{"compound": "C₁₂H₁₃N₂O₈V", "space_group": "P1̄, #2", "method": "r²SCAN with spin–orbit coupling", "spin-orbit-induced spin splitting in the valence band [meV]": 0.00, "valence-band spin-splitting coefficient α [eV Å]": 0.00, "conduction-band spin splitting Δ_c [meV]": 0.00, "spin-splitting parameter α of the conduction band [eV Å]": 0.00}
{"compound": "C₄H₂N₄S₄", "space_group": "C2/c, #15", "method": "r²SCAN with spin–orbit coupling", "spin-orbit-induced spin splitting in the valence band [meV]": 0.00, "valence-band spin-splitting coefficient α [eV Å]": 0.00, "conduction-band spin splitting Δ_c [meV]": 0.00, "spin-splitting parameter α of the conduction band [eV Å]": 0.00}